First-principles data

Formula & Space group & Case & Theory & Remark & Result \\
\hline
Ti3Ga7 & C2/m & - & MACE-MPA-0 (machine-learned potential) & - & formation energy -0.41 eV/atom \\
Au2(SeO3)2(SeO4) & Cmc2_1 & small electron polaron & r2SCAN+rVV10 & no self-trapped carrier was found & self-trapping energy 0.00 eV \\
C13H7Cl3O2 & P-1 & - & r2SCAN+rVV10 & - & incompressibility 10 GPa \\
Ni2FeO4 & Fd-3m & - & DFT (r2SCAN) & - & theoretical band gap 0.00 eV \\
TlCuHfSe3 & Cmcm & holes & HSE06+SOC & - & Seebeck coefficient S at T = 300 K and doping concentration 1e+18 cm⁻³ 488 μV K⁻¹; Seebeck coefficient S at T = 300 K and doping concentration 1e+19 cm⁻³ 292 μV K⁻¹; Seebeck coefficient S at T = 300 K and doping concentration 1e+20 cm⁻³ 113 μV K⁻¹; Seebeck coefficient S at T = 300 K and doping concentration 1e+21 cm⁻³ 31 μV K⁻¹ \\
Ho5Ir2 & C2/c & - & DFT (r2SCAN) & - & formation energy -0.76 eV/atom \\
Tl4PbCl6 & R-3c & - & r2SCAN+rVV10 & - & minimum lead–chlorine bond distance d_min 2.86 Å; minimum thallium–chlorine bond distance d_min 3.17 Å \\
Li3CaMnN3 & R-3 & - & DFT (r2SCAN) & - & maximum sphere-projected spin moment 1.62 μB \\
PtP2S6 & C2 & Cl on S's site, site 4c at 0.24 -0.0 0.76, in the growth that favours it most & r2SCAN+rVV10 with HSE06 band edges & - & midgap formation energy 1.03 eV \\
CdAl2SnO6 & P-3m1 & - & r2SCAN+D3(BJ) & - & theoretical band gap 0.00 eV \\
LaGa3(BO3)4 & R32 & temperature: 300 K & DFT (r2SCAN) & - & median free path of the heat carriers 16 nm; v_median of heat-carrying phonons 2.8 km s⁻¹; median lifetime of the phonons responsible for heat conduction 5.2 ps \\
AgAuBr4 & C2/c & - & r2SCAN+rVV10 & - & electron mass 10° off the a-axis 0.45 mₑ; effective electron mass at 10° to the ab-plane normal 0.83 mₑ; electron effective mass me* along the b direction 3.3 mₑ \\
Mg4Ga5 & C2/m & - & DFT (r2SCAN) & - & dNN(Ga–Ga) 2.53 Å; minimum magnesium–gallium bond distance d_min 2.74 Å \\
Mg2VN3 & Cmc2_1 & native N interstitial & r2SCAN with HSE06 band edges & - & unpaired-spin count for q = +1 0.00; unpaired-spin count for q = 0 1; unpaired-spin count for q = -1 0.00 \\
Pt4Cu5Al & P-1 & - & DFT (r2SCAN) & - & stiffness matrix element C24 -10.7 GPa; stiffness matrix element C25 10.5 GPa; stiffness matrix element C26 12.6 GPa; stiffness matrix element C34 -5.4 GPa; stiffness matrix element C35 -26.5 GPa; stiffness matrix element C36 4.7 GPa \\
KLu(CO3)2 & C2/c & - & DFT (r2SCAN) & - & zz component of the K electric-field-gradient tensor in its principal axis system 0.94 ×10²¹ V/m²; EFG asymmetry (K) 0.30; K quadrupolar coupling magnitude 1.38 MHz; highest K NQR frequency 0.698 MHz; zz component of the Lu electric-field-gradient tensor in its principal axis system -10.2 ×10²¹ V/m²; EFG asymmetry (Lu) 0.85 \\
lithium copper pyrophosphate (Li2CuP2O7) & C2/c & - & r2SCAN+U & - & Weiss constant θ -8.1 K \\
CoV4S8 & P6_3/mmc & - & DFT (r2SCAN) & - & Fermi-level DOS projected onto Co 3d orbitals (per eV per Co atom) 0.027; Fermi-level DOS projected onto V 3d orbitals (per eV per V atom) 0.12; Fermi-level DOS projected onto S 3p orbitals (per eV per S atom) 0.013 \\
ferrielectric copper indium phosphorus sulfide & - & - & r2SCAN+rVV10 and r2SCAN & signs depend on the cell's orientation & piezo coefficient d11 1.8 pC/N; piezo coefficient d12 -1.9 pC/N; piezo coefficient d13 1.5 pC/N; piezo coefficient d15 8.3 pC/N; piezo coefficient d24 6.3 pC/N; piezo coefficient d26 -3.9 pC/N \\
YZnAl & C2/m & - & DFT (r2SCAN) & - & Fermi-level DOS projected onto Y 4d orbitals (per eV per Y atom) 0.86; Fermi-level DOS projected onto Zn 3d orbitals (per eV per Zn atom) 0.013; Fermi-level DOS projected onto Al 3p orbitals (per eV per Al atom) 0.26 \\
Zn2InPN4 & Pmn21 & - & DFT (r2SCAN) & - & max. EO coefficient rij 0.69 pm/V; largest EO figure of merit n³r 8.95 pm/V; largest n³r divided by the dielectric constant along the field 0.79 pm/V \\
Ti4Nb3Pd & Pmmm & - & DFT (r2SCAN) & - & volume scaling exponent of the magnetic moment 8.73; bulk modulus B 131 GPa \\
GdVOSe2 & C2/m & - & DFT (r2SCAN) & - & plasma energy ħω_p 0.33 eV; rms Fermi velocity ⟨v_F²⟩^(1/2) 1.62 ×10⁵ m/s; λ × ρ0 944 ×10⁻¹⁶ Ω m²; lowest Drude plasma frequency 0.05 eV; max. plasma freq. 0.46 eV; ρλ along the most favorable axis 534 ×10⁻¹⁶ Ω m² \\
BaLaRh2N2 & P-4m2 & - & DFT (r2SCAN) & - & average Bader charge of Ba 1.33 e; average Bader charge of La 1.74 e; average Bader charge of Rh -0.20 e; average Bader charge of N -1.33 e \\